Pd6Ge2Sb (P-62m) | r²SCAN | states at Fermi level with spin-orbit coupling 0.17 per eV per atom
tetragonal AlGaNi₂Rh₂Ti₂ (P4̄m2, No. 115) | r²SCAN | elastic constant (C11) 244 GPa | elastic constant (C12) 172 GPa | elastic constant (C13) 169 GPa | elastic constant (C33) 263 GPa | elastic constant (C44) 96.1 GPa | elastic constant (C66) 145 GPa
trigonal ClEu₂H₃ (P3̄m1, No. 164), at 300 K | r²SCAN | lattice thermal conductivity within one 100 nm grain (a) 2.9 W/(m K) | lattice thermal conductivity within one 100 nm grain (b) 2.9 W/(m K) | lattice thermal conductivity within one 100 nm grain (c) 1.3 W/(m K)
marcasite-type RuP2 (Pnnm), electrons | r2SCAN + SOC (remark: The undoped crystal's own electrons and holes change the coefficient by 10 μV/K or more up to 10¹⁸ per cm³ at 600 K and up to 10¹⁹ at 900 K, and the second set's often at heavier doping and lower temperature too. Those values, of which some even have their sign reversed, hang on the gap, and on giving electrons and holes the same relaxation time. r2SCAN usually makes a gap too narrow. HSE06 gives these bands a gap of 1.05 eV) | Seebeck coefficient at 900 K (doping 1e+18 per cm³) 38 μV/K | Seebeck coefficient at 900 K (doping 1e+19 per cm³) -285 μV/K | Seebeck coefficient at 900 K (doping 1e+20 per cm³) -283 μV/K | Seebeck coefficient at 900 K (doping 1e+21 per cm³) -124 μV/K
YScO₃(100) deposited on cubic ZnS(100), coincidence cell 2 | r2SCAN+rVV10 with HSE06 band edges | valence offset (film less substrate) -1.80 eV | conduction offset (film less substrate) 1.10 eV
orthorhombic CrCuO₂ (Cmcm, No. 63), at 6 GPa | GGA-PBEsol | magnetic moment 0.00 μB/atom
tetragonal Ag₂InSc₂ (P4/mbm, No. 127) | r²SCAN | interband ε2 (3 eV) 10 | interband ε2 (5 eV) 5.9
tetragonal Al₂SrZn₂ (I4/mmm, No. 139) | LDA (remark: doubtful: it includes the strain energy of another functional's geometry) | formation energy -0.31 eV/atom
monoclinic CdNaS₃Sb (C2/c, No. 15) | HSE06 | electronic permittivity 6.16 | refractive index 2.48 | birefringence 0.126 | reflectance below the gap 0.181 | electronic polarisability 21.4 Å³ per formula unit
W₅Si₃(110)/SrV₂O₆(001) junction | r2SCAN+rVV10 (remark: this method failed a lab check: work of separation) | work of separation 1.83 J/m²
monoclinic GeNiTa₂ (P2₁/m, No. 11) | r²SCAN | plasma frequency 3.76 eV | rms Fermi velocity 3.46 ×10⁵ m/s | resistivity times mean free path 12.6 ×10⁻¹⁶ Ω m² | lowest plasma frequency 3.24 eV | highest plasma frequency 4.59 eV | resistivity times mean free path along best axis 8.56 ×10⁻¹⁶ Ω m²
rhombohedral P₂ScTa (R3̄m, No. 166) | r²SCAN | volume 17.1 Å³/atom
Sn0.881Si0.119O2 (P42/mnm), random alloy | r²SCAN | mean nearest neighbour distances (Sn–O) 2.06 Å | mean nearest neighbour distances (Si–O) 1.85 Å
monoclinic AsHSr (P2₁/m, No. 11), +0.8% biaxial strain in the (010) plane | HSE06 | lowest optical phonon at the zone centre (negative if imaginary) 61.80 cm⁻¹
hexagonal Ni₂SiZr (P6₃/mmc, No. 194) | r²SCAN | quadrupole coupling size (Zr) 20.8 MHz | highest NQR line (Zr) 6.24 MHz | field gradient Vzz (Si) 4.03 ×10²¹ V/m² | field gradient's asymmetry (Si) 0.00
Au(111)/CuAl2-structured Ni₂B(101) stack | r2SCAN+rVV10 | work of separation 2.96 J/m² | work of adhesion (at most twice the metal's surface energy) 2.45 J/m² | contact angle 0 degrees | spacing 1.96 Å
rhombohedral AgCu₂La (R3̄m, No. 166) | r²SCAN | absorption of a small sphere in water (400 to 700 nm) 24 μm²/μm³ | absorption of a small sphere in water (700 to 1350 nm) 5.3 μm²/μm³
hexagonal Ag₃Cu₂Sr (P6/mmm, No. 191) | r²SCAN | resistivity times mean free path along worst axis 15.2 ×10⁻¹⁶ Ω m²
tetragonal C₃Ta₂V (P4/nmm, No. 129) | r²SCAN | density of states within about 0.4 eV of the Fermi level 0.407 states/eV per atom
trigonal Cl₆CrGeTl (P312, No. 149) | r2SCAN+U+rVV10 | energy above hull 67 meV/atom | density 3.57 g/cm³ | formation energy with spin-orbit coupling -1.120 eV/atom
rhombohedral Al₄Se₈Sn (R3m, No. 160) | WC (remark: doubtful: the gap is so narrow that the bands may be crossed or inverted) | theoretical band gap 0.03 eV
cubic Ba₂O₆SeZn (Fm3̄m, No. 225), -1.2% uniaxial strain along [001] | HSE06 | theoretical band gap 1.43 eV
HfZrAg3 (P4/nmm) | r²SCAN | elastic constant (C11) 154 GPa | elastic constant (C12) 119 GPa | elastic constant (C13) 99.3 GPa | elastic constant (C33) 174 GPa | elastic constant (C44) 66.4 GPa | elastic constant (C66) 97.8 GPa
tetragonal AsBeLi (P4/nmm, No. 129), temperature: 300 | r²SCAN | lattice thermal conductivity along c at 300 K by the Boltzmann equation in r2SCAN 4.76 W/(m K)
cubic MgNi (Pm3̄m, No. 221) | r²SCAN | absorption of a small sphere in water (400 to 700 nm) 24 μm²/μm³ | absorption of a small sphere in water (700 to 1350 nm) 5.1 μm²/μm³
tetragonal CoFe₃Pt₄(110) surface (P4/mmm, No. 123), 7.6 Å film | GGA-PBEsol | density of states within about 0.2 eV of the Fermi level 1.066 states/eV per atom | spin polarisation near the Fermi level -52.15 % | largest spin moment on one atom 3.141 μB
trigonal Al₂Ni₃PdTa₂ (P3m1, No. 156), on the lattice of Zr2PdNi3Al2 | LDA (remark: doubtful: the average over energy may be far from the value at the Fermi level itself, and can even change the other way) | density of states within about 0.2 eV of the Fermi level 0.653 states/eV per atom
BiMnO(AsO4) (P-1) | r2SCAN+U | energy above hull 0.0 meV/atom | density 6.25 g/cm³ | formation energy with spin-orbit coupling -1.636 eV/atom
orthorhombic ordered Mg₀.₅Zn₀.₅S(110) surface (Pmc2₁, No. 26), MgZnS₂-terminated, with MgZnS₂ beneath, from the bulk band edges | HSE06 | surface ionization energy 6.95 eV
orthorhombic AgO₅SbSi (Pnna, No. 52) | r²SCAN | field gradient Vzz (Ag) 10.1 ×10²¹ V/m² | field gradient's asymmetry (Ag) 0.62
tetragonal AgBa₂O₄ (I4/mmm, No. 139) | r2SCANh | density 6.61 g/cm³ | energy above competing phases 83 meV/atom
trigonal BaGeO₆Te (P312, No. 149), aluminum at the germanium position | DD-RSH-CAM (remark: further charges may be stable) | transition level above valence band (0/-1) 2.79 eV | transition level below conduction band (0/-1) 4.26 eV